Simulation summary

1. CsAg(BF₄)₂ (No. 148): r2SCAN hull distance 16 meV/atom, atomisation energy per atom 4.79 eV/atom, density 3.63 g cm⁻³